Simulation summary

| Compound | Symmetry | Case | Method | Remark | Result |
|---|---|---|---|---|---|
| Ge(PO4)F | Pnma | at 600 K | r2SCAN | - | lattice thermal conductivity within one 100 nm grain (a) 3.6 W/(m K); lattice thermal conductivity within one 100 nm grain (b) 4.9 W/(m K); lattice thermal conductivity within one 100 nm grain (c) 2.3 W/(m K) |
| P63/mmc Ti2AlN(0001) on P-3m1 CaZn2P2(0001) | - | - | r2SCAN+rVV10 | this method failed a lab check: work of separation | work of separation 2.70 J/m² |
| monoclinic lithium lead triiodide (LiPbI3) | P21/m, monoclinic | - | r2SCAN+rVV10 shifted to the HSE06 gap | - | onset of direct absorption at 1 per μm 3.46 eV; calculated onset above band gap 0.11 eV; onset of direct absorption at 10 per μm 3.92 eV; direct absorption at 589 nm 0.00 per μm; efficiency of an ideal solar cell 0.5 μm thick by direct absorption 1.3 % |
| orthorhombic C4H9NO3 | P212121, orthorhombic | - | r2SCAN+rVV10 | - | electrons per atom (filled shells, N 2p) 4.0; band centre from the valence band top (filled shells, N 2p) -6.67 eV |
| orthorhombic YRhAgSi | Cmcm, orthorhombic | - | PBEsol | - | volume 18.5 Å³ per atom |
| Ge/Ge0.53125Si0.46875 interface, coherently strained to (110)-oriented Ge | - | - | HSE06 + SOC | - | electron barrier from the first layer into the second -0.117 eV; hole barrier from the first layer into the second 0.298 eV; calculated first layer's gap 0.716 eV; calculated second layer's gap 0.897 eV |
| Ba2Pd(AsO4)2 | C2/m | - | r2SCAN shifted to the HSE06 gap | - | refractive index at long wavelengths 1.74; electronic permittivity 3.04; refractive index at 589 nm 1.77; birefringence at long wavelengths 0.078; birefringence at 589 nm 0.089; Abbe number 41 |
| monoclinic Ba3Al2As4 | C2/c, monoclinic | - | r2SCAN+rVV10 | - | formation energy -1.18 eV per atom |
| tetragonal Li5PS | P4/mmm, tetragonal | - | PET-OMat-S (machine-learned potential) | - | volume 14.1 Å³ per atom |
| Co4Pt5 | I4/mmm | - | r2SCAN | - | colour CIELAB (L*) 87; colour CIELAB (a*) 0.00; colour CIELAB (b*) 3; colour CIELAB (C*) 3 |
| tetragonal ordered Hf0.25Zr0.75O2 | I-42m, tetragonal | zirconium self-interstitial, in the growth that favours it most | r2SCAN with HSE06 band edges | further charges may be stable | formation energy with Fermi level in mid gap -0.16 eV |
| BaMgLaTaO6 | F-43m | - | r2SCAN | - | volume 13.0 Å³ per atom |
| cubic NdB6(111) grown on WC-type MoP(0001) | - | - | r2SCAN+rVV10 | - | work of separation 3.35 J/m²; shortest distance across 2.12 Å; contact potential -0.111 eV |
| tetragonal La2Pd4SnSb3 | P-4m2, tetragonal | - | r2SCAN | - | reflectance (450 nm) 42 %; reflectance (550 nm) 48 %; reflectance (633 nm) 50 %; reflectance (650 nm) 50 % |
| monoclinic Ba4CuPdO6 | C2/m, monoclinic | - | PBEsol+DMFT | - | largest lasting moment of a d shell in the paramagnet 0.730 μB; largest instantaneous moment of a d shell 0.899 μB |
| Sr3As2O | Pbam | - | r2SCAN+rVV10 | - | distance to the next valence band 0.07 eV |